Calculated properties

According to r²SCAN, BiBa2O4 [C2] (remark: signs depend on the cell's orientation) has a piezoelectric constant e34 of 0.04 C m⁻² and a piezoelectric constant e36 of -0.08 C m⁻².

At the r2SCAN+U and HSE06 level, SnCr2SrO6 [R3] (remark: signs depend on the cell's orientation) shows a piezoelectric constant e11 of -0.56 C m⁻², a piezoelectric constant e14 of 0.02 C m⁻², a piezoelectric constant e15 of 0.15 C m⁻², a piezoelectric constant e22 of -0.15 C m⁻², a piezoelectric constant e31 of 0.24 C m⁻² and a piezoelectric constant e33 of 1.49 C m⁻².

According to r²SCAN, Bi2Pd4Hf3Sb2 [I-42m] (remark: signs depend on the cell's orientation) has a piezoelectric constant e14 of 0.06 C m⁻² and a piezoelectric constant e36 of 0.13 C m⁻².

At the r²SCAN level, BiNiTm [F-43m] (remark: signs depend on the cell's orientation) shows a piezoelectric constant e14 of 0.20 C m⁻².

At the r²SCAN level, Re3Ba5O15Br [P63cm] (remark: signs depend on the cell's orientation) shows a piezoelectric constant e15 of -0.24 C m⁻², a piezoelectric constant e31 of 0.05 C m⁻² and a piezoelectric constant e33 of -0.47 C m⁻².

According to r²SCAN, RbCO2N5 [Cc] (remark: signs depend on the cell's orientation) has a piezoelectric constant e31 of -0.04 C m⁻², a piezoelectric constant e32 of -0.01 C m⁻², a piezoelectric constant e33 of 0.02 C m⁻² and a piezoelectric constant e35 of 0.00 C m⁻².

According to r2SCAN+rVV10 and r2SCAN, Ga2ZnTe3Se [P1] (remark: signs depend on the cell's orientation) has a piezoelectric constant e21 of -0.01 C m⁻², a piezoelectric constant e22 of 0.04 C m⁻², a piezoelectric constant e23 of 0.00 C m⁻², a piezoelectric constant e24 of 0.01 C m⁻², a piezoelectric constant e25 of -0.04 C m⁻² and a piezoelectric constant e26 of -0.01 C m⁻².

According to r2SCAN+U and HSE06, SnMnLaCaO6 [P1] (remark: signs depend on the cell's orientation) has a piezoelectric constant e11 of -0.05 C m⁻², a piezoelectric constant e12 of 0.30 C m⁻², a piezoelectric constant e13 of 0.19 C m⁻², a piezoelectric constant e14 of -0.02 C m⁻², a piezoelectric constant e15 of -0.10 C m⁻² and a piezoelectric constant e16 of 0.00 C m⁻².